Simulation summary

Task: estimate the r2SCAN+rVV10 result for melt-quenched amorphous Ge7Si40Te53 (at.%) (remark: a learned potential made the glass).
Answer: mass density 4.257 g/cc, Young's modulus 24.494 GPa, average number of nearest neighbors per atom 2.940, bond length (mean) 2.507 Å and formation energy per atom (E_form) 0.050 eV per atom

Q: What does a learned potential give for melt-quenched amorphous La0.44Si0.36Ta0.13Al0.07O1.68N0.09?
A: The mass density is 5.141 g/cc, the number density is 68.63 atoms/nm³ and the mean cation coordination number is 5.721.